crystal; space group; theory; first-neighbor distance r(C–H) [angstrom]; first-neighbor distance r(Si–C) [angstrom]; first-neighbor distance r(Sn–Si) [angstrom]
C18H48Si4Sn; R3; r2SCAN+rVV10; 1.09; 1.88; 2.58